Simulation summary

Crystal  Space group  Method  Result
Mg₃CdPb₂O₈  R3̄m  LDA  cell volume (hexagonal axes) 514.9 Å³; number of formula units Z 3
wurtzite-derived Zn₃MoN₄  -  HSE06  cell volume (Z = 2) 195.0 Å³